DFT results

With GFN1-xTB (tight binding), we obtain for trigonal MoSSe (space group P3m1, trigonal) (remark: doubtful: it relaxed to a cell whose proportions differ from the given one's by over 8%) a volume of the unit cell (12 atoms) of 228.1 Å³.
Calculations on TaSnS2Se2 (space group C2/m) with DFT-LDA yield a volume of the unit cell of 269.0 Å³ and a number of formula units Z of 2.
Calculations on hexagonal Zr2Mo3C5 (space group P-6m2, hexagonal) with DFT-LDA yield a volume of the unit cell of 108.2 Å³ and a number of formula units Z of 1.
Calculations on orthorhombic Ca3SnSe4 (space group Cmmm, orthorhombic) with r²SCAN yield a volume of the unit cell (16 atoms) of 427.0 Å³.